Calculated properties

When Ca<sub>2</sub>SrPN (Cc) is calculated with r2SCAN with spin-orbit coupling, the Rashba coupling strength α<sub>R</sub> at the bottom of the conduction band in r2SCAN is 0.01 eV Å and the valence-band-edge valley splitting calculated with r²SCAN is 0.000 meV.
We ran r2SCAN with spin-orbit coupling on AlPb<sub>2</sub>Br<sub>7</sub> (P1) and found that its Rashba coupling strength α<sub>R</sub> at the bottom of the conduction band in r2SCAN is 1.68 eV Å, its fraction of the CBM spin texture along a single axis (r2SCAN) is 99 %, its r2SCAN overall share of conduction-band-edge spins along a single axis is 95 % and its valence-band-edge valley splitting calculated with r²SCAN is 0.000 meV.